Calculated properties

| crystal | space group | system | method | remark | result | expt. |
|---|---|---|---|---|---|---|
| HfAs2 | I4/mcm | - | r2SCAN | - | size of the As NMR quadrupolar coupling C_Q 128 MHz; highest ν_NQR(As) 66.9 MHz | - |
| CaMnSi | P4/nmm | (001) surface, ending in Ca over Si | r2SCAN | - | γ_surf 0.51 J/m^2 | - |
| CuPd2W | R3m | - | r2SCAN | - | calculated E_g (with SOC) 0.00 eV | - |
| Ra2NpCmO6 | C2/m | - | r2SCAN | - | modulus of the Np atomic spin moment with SO coupling 1.72 μ_B; Cm-site μ_spin magnitude (incl. SO coupling) 6.13 μ_B | - |
| In7AlP8 | F-43m | - | r2SCAN+rVV10 | - | root-mean-square displacement of In along one axis at 0 K 0.041 Å; root-mean-square displacement of Al along one axis at 0 K 0.053 Å; root-mean-square displacement of P along one axis at 0 K 0.049 Å | - |
| Pd6MnNiS8 | P2/m | +0.5% uniaxial strain along [100] | PBEsol+DMFT | - | max. long-lived d moment (PM state) 4.109 μ_B; largest equal-time local magnetic moment of any d shell 4.204 μ_B | - |
| 6H-perovskite Ir2SmBa3O9 | - | - | r2SCAN | 4f levels left out | total DOS at the Fermi energy calculated with SOC 0.32 per eV per atom | - |
| CrVO4 | Pmn21 | - | HSE06, on the structure from r2SCAN+U, of the electrons alone, at long wavelengths | - | optical index n 2.640; optical birefringence 0.345 | - |
| Al(100) on MgAl2O4(100), lattice match 2 | - | - | r2SCAN+rVV10 | - | shortest interfacial contact distance 1.76 Å | - |
| double perovskite PtCoLa2O6 | - | at 300 K | r2SCAN+U | - | phonon thermal conductivity (κ_ph) 4.7 W m⁻¹ K⁻¹; lattice thermal conductivity without isotope scattering 4.7 W m⁻¹ K⁻¹; phonon thermal conductivity κ_ph in grains of size 100 nm 3.2 W m⁻¹ K⁻¹; thermal diffusivity of the lattice 1.7 mm²/s; ρc_v 2.68 MJ/(m³ K); heat-capacity-weighted mean anharmonic linewidth relative to frequency (%) 2.4 | - |
| BiBa4Te2Cl | I4/mmm | - | r2SCAN+rVV10 shifted to the HSE06 gap | - | ordinary index n_o at 589 nm (E ⊥ c) 2.81; refractive index along the c axis at 589 nm 2.62 | - |
| Pd2P | Fm-3m | on the lattice of Cu2P | r2SCAN | - | electronic density of states near the Fermi level (within about 0.2 eV) 0.558 states/eV per atom; Fermi velocity averaged over the Fermi surface 6.832 10⁵ m/s; Drude plasma energy ħω_p averaged over directions 7.574 eV; ρ_0λ averaged over transport directions 6.533 10⁻¹⁶ Ω m² | - |
| PdRhCo | I4mm | - | r2SCAN | - | site-resolved magnetic moment (Co) 2.28 μ_B; site-resolved magnetic moment (Rh) 0.94 μ_B; site-resolved magnetic moment (Pd) 0.37 μ_B | - |
| Rb4Fe3F12 | C2/m | - | r2SCAN+U | - | nearest-neighbour bond length d(Fe–F) 1.88 Å; nearest-neighbour bond length d(Rb–F) 2.75 Å | - |
| CrB-type ZrAl | Cmcm | - | r2SCAN | - | rigidity modulus 74.5 GPa; elastic modulus 184 GPa; Poisson coefficient 0.23; density 5.00 g cm⁻³; hydrostatic bulk modulus 114 GPa; universal anisotropy factor A_U 0.75 | density = 5.02 g/cm³ (X-ray density, Guinier X-ray diffraction) |
| RaSrSiS4 | P21/m | - | r2SCAN+rVV10 | - | distance to the convex hull 0.0 meV per atom; cohesive energy of the solid 4.83 eV/atom; density 4.27 g cm⁻³; E_form (SOC) -1.866 eV/atom | - |